{"formula": "ordered Sr₀.₅Ca₀.₅CO₃", "sg": "#26", "case": "V(O), site 2b at 0.5 0.15 0.88", "xc": "DD-RSH-CAM", "ε(2+/1+) − E_v [eV]": 3.87, "E_c − ε(2+/1+) [eV]": 5.57, "ε(1+/0) − E_v [eV]": 4.66, "E_c − ε(1+/0) [eV]": 4.79, "ε(0/1−) − E_v [eV]": 7.99, "E_c − ε(0/1−) [eV]": 1.46}